{"formula": "Ni2Ga3", "sg": "P-3m1", "case": "double counting: fixed, kelvin: 600", "xc": "PBEsol+DMFT at 600 K with a fixed double counting", "magnetic-ion character at the poorer band edge in DMFT, set to 0 if gapless or if a wide band determines the gap [%]": 0.0}
{"formula": "eta-Fe3W3C", "case": "double counting: fixed, kelvin: 600", "xc": "PBEsol+DMFT at 600 K with a fixed double counting", "magnetic-ion character at the poorer band edge in DMFT, set to 0 if gapless or if a wide band determines the gap [%]": 0.0}